DFT results

Mg$_2$VN$_3$ in Cmc2$_1$, no. 36 / DFT (r2SCAN) / highest polar longitudinal frequency 928 cm-1
Rb$_2$H$_4$TeO$_6$ in C2/c, no. 15 / r²SCAN+rVV10 / energy of formation -1.4 eV per atom
Mo$_3$Al$_8$ in C2/m, no. 12 / DFT (r2SCAN) / plasma frequency 0.51 eV / rms Fermi velocity 2.11 ×10⁵ m/s / resistivity times mean free path 459 ×10⁻¹⁶ Ω m² / lowest plasma frequency 0.39 eV / highest plasma frequency 0.60 eV / resistivity times mean free path along best axis 359 ×10⁻¹⁶ Ω m²
U2Co3BeSi4 in P-4m2 / DFT (r2SCAN) / states at the Fermi level 0.59 per eV per atom